MgSiAsP [I2₁2₁2₁] | HSE06+SOC | Seebeck coefficient S (undoped, DOS scattering, 900 K): -884 μV/K
wurtzite-stannite Cu₂HgSiS₄ | r2SCAN+SOC (remark: The undoped crystal's own electrons and holes change the coefficient by 10 μV/K or more up to 10¹⁸ per cm³ at 600 K and up to 10¹⁹ at 900 K, and the second set's often at heavier doping and lower temperature too. Those values, of which some even have their sign reversed, hang on the gap, and on giving electrons and holes the same relaxation time. r2SCAN usually makes a gap too narrow. HSE06 gives these bands a gap of 1.64 eV) | Seebeck coefficient S (undoped, DOS scattering, 600 K): -608 μV/K | Seebeck coefficient S (undoped, DOS scattering, 900 K): -398 μV/K
TiRuRhAl [F4̄3m] | r2SCAN+SOC (remark: The undoped crystal's own electrons and holes change the coefficient by 10 μV/K or more up to 10¹⁹ per cm³ at 300 K, up to 10²⁰ at 600 K and up to 10²⁰ at 900 K, and the second set's often at heavier doping and lower temperature too. Those values, of which some even have their sign reversed, hang on the gap, and on giving electrons and holes the same relaxation time. HSE06 gives these bands a gap of 0.45 eV) | Seebeck coefficient S (undoped, DOS scattering, 300 K): 103 μV/K | Seebeck coefficient S (undoped, DOS scattering, 600 K): 96 μV/K | Seebeck coefficient S (undoped, DOS scattering, 900 K): 90 μV/K
La2GeI2 [P-3m1] | r2SCAN+SOC (remark: The undoped crystal's own electrons and holes change the coefficient by 10 μV/K or more up to 10¹⁹ per cm³ at 600 K and up to 10²⁰ at 900 K, and the second set's often at heavier doping and lower temperature too. Those values, of which some even have their sign reversed, hang on the gap, and on giving electrons and holes the same relaxation time. r2SCAN usually makes a gap too narrow. HSE06 gives these bands a gap of 0.55 eV) | Seebeck coefficient S (undoped, DOS scattering, 300 K): -727 μV/K | Seebeck coefficient S (undoped, DOS scattering, 600 K): -437 μV/K | Seebeck coefficient S (undoped, DOS scattering, 900 K): -320 μV/K
La₃CuSiSe₇ [P6₃] | r2SCAN+SOC | Seebeck coefficient S (undoped, DOS scattering, 900 K): -698 μV/K
Ag2PdO2 [Immm] | r2SCAN+SOC (remark: The undoped crystal's own electrons and holes change the coefficient by 10 μV/K or more up to 10¹⁸ per cm³ at 300 K, up to 10²⁰ at 600 K and up to 10²⁰ at 900 K, and the second set's often at heavier doping and lower temperature too. Those values, of which some even have their sign reversed, hang on the gap, and on giving electrons and holes the same relaxation time. r2SCAN usually makes a gap too narrow. HSE06 gives these bands a gap of 1.10 eV) | Seebeck coefficient S (undoped, DOS scattering, 300 K): -346 μV/K | Seebeck coefficient S (undoped, DOS scattering, 600 K): -202 μV/K | Seebeck coefficient S (undoped, DOS scattering, 900 K): -168 μV/K
Cd5TeS4 [I-4m2] | HSE06+SOC | Seebeck coefficient S (undoped, DOS scattering, 900 K): -673 μV/K
In₂AlSb₃ [I4̄m2] | r2SCAN+SOC (remark: The undoped crystal's own electrons and holes change the coefficient by 10 μV/K or more up to 10¹⁹ per cm³ at 900 K, and the second set's often at heavier doping and lower temperature too. Those values hang on the gap, and on giving electrons and holes the same relaxation time. r2SCAN usually makes a gap too narrow. HSE06 gives these bands a gap of 0.70 eV) | Seebeck coefficient S (undoped, DOS scattering, 300 K): -823 μV/K | Seebeck coefficient S (undoped, DOS scattering, 600 K): -414 μV/K | Seebeck coefficient S (undoped, DOS scattering, 900 K): -283 μV/K
TiRuSi [Pnma] | r2SCAN+SOC (remark: The undoped crystal's own electrons and holes change the coefficient by 10 μV/K or more up to 10²¹ per cm³ at 300 K, up to 10²¹ at 600 K and up to 10²¹ at 900 K, and the second set's often at heavier doping and lower temperature too. Those values, of which some even have their sign reversed, hang on the overlap, and on giving electrons and holes the same relaxation time. HSE06 gives these bands no gap) | Seebeck coefficient S (undoped, DOS scattering, 300 K): 6 μV/K | Seebeck coefficient S (undoped, DOS scattering, 600 K): 12 μV/K | Seebeck coefficient S (undoped, DOS scattering, 900 K): 7 μV/K
NbTe₄ (niobium tetratelluride) [P4/mcc] | r2SCAN+SOC (remark: The undoped crystal's own electrons and holes change the coefficient by 10 μV/K or more up to 10²¹ per cm³ at 300 K, up to 10²¹ at 600 K and up to 10²¹ at 900 K, and the second set's often at heavier doping and lower temperature too. Those values, of which some even have their sign reversed, hang on the overlap, and on giving electrons and holes the same relaxation time. r2SCAN can close a real gap. HSE06 gives these bands no gap) | Seebeck coefficient S (undoped, DOS scattering, 300 K): -3 μV/K | Seebeck coefficient S (undoped, DOS scattering, 600 K): -6 μV/K | Seebeck coefficient S (undoped, DOS scattering, 900 K): -5 μV/K
BaAg₂Hg₂O₄ [P4/nbm] | r2SCAN+SOC | Seebeck coefficient S (undoped, DOS scattering, 900 K): -786 μV/K
cubic perovskite cesium tin bromide | HSE06+SOC | Seebeck coefficient S (undoped, DOS scattering, 300 K): 408 μV/K | Seebeck coefficient S (undoped, DOS scattering, 600 K): 272 μV/K | Seebeck coefficient S (undoped, DOS scattering, 900 K): 208 μV/K
Sr₈Sb₄OF₂ [I4/mmm] | r2SCAN+SOC | Seebeck coefficient S (undoped, DOS scattering, 600 K): -396 μV/K | Seebeck coefficient S (undoped, DOS scattering, 900 K): -229 μV/K
Ca3In2As4 [Pnnm] | r2SCAN+SOC (remark: The undoped crystal's own electrons and holes change the coefficient by 10 μV/K or more up to 10¹⁸ per cm³ at 900 K, and the second set's often at heavier doping and lower temperature too. Those values hang on the gap, and on giving electrons and holes the same relaxation time. r2SCAN usually makes a gap too narrow. HSE06 gives these bands a gap of 0.82 eV) | Seebeck coefficient S (undoped, DOS scattering, 300 K): -897 μV/K | Seebeck coefficient S (undoped, DOS scattering, 600 K): -469 μV/K | Seebeck coefficient S (undoped, DOS scattering, 900 K): -295 μV/K
Cu₃AsSe₄ [I4̄2m] | r2SCAN+SOC (remark: The undoped crystal's own electrons and holes change the coefficient by 10 μV/K or more up to 10²¹ per cm³ at 300 K, up to 10²¹ at 600 K and up to 10²¹ at 900 K, and the second set's often at heavier doping and lower temperature too. Those values hang on the overlap, and on giving electrons and holes the same relaxation time. r2SCAN can close a real gap. HSE06 gives these bands no gap) | Seebeck coefficient S (undoped, DOS scattering, 300 K): 20 μV/K | Seebeck coefficient S (undoped, DOS scattering, 600 K): 25 μV/K | Seebeck coefficient S (undoped, DOS scattering, 900 K): 25 μV/K
Pb6S5 [C2/m] | r2SCAN+SOC (remark: The undoped crystal's own electrons and holes change the coefficient by 10 μV/K or more up to 10²⁰ per cm³ at 300 K, up to 10²⁰ at 600 K and up to 10²¹ at 900 K, and the second set's often at heavier doping and lower temperature too. Those values, of which some even have their sign reversed, hang on the overlap, and on giving electrons and holes the same relaxation time. r2SCAN can close a real gap. HSE06 gives these bands no gap) | Seebeck coefficient S (undoped, DOS scattering, 300 K): 15 μV/K | Seebeck coefficient S (undoped, DOS scattering, 600 K): 20 μV/K | Seebeck coefficient S (undoped, DOS scattering, 900 K): 22 μV/K